PBE gives tripotassium phosphide (K3P) [P63/mmc, No. 194] a unit cell volume of 288.8 Å³ and a number of atoms in the cell of 8.